First-principles data

rutile SnO2 [P4_2/mnm, #136]
functional: B3LYP
unit cell volume (Z = 2): 74.10 Å³

PtHg2 [P-62m]
functional: LDA
cell volume: 162.1 Å³
number of formula units Z: 3
volume per atom: 18.01 Å³